Computed values

r2SCAN+rVV10 gives tetragonal CsAlTi$_2$O$_6$ (space group I4$_1$/a, #88) a magnetic moment of 0.00 μB/formula unit. DFT-r2SCAN predicts that SrPo3 (space group I4/mmm) (remark: the magnetic order is undecided) has a magnetic moment of 0.7 μB/formula unit.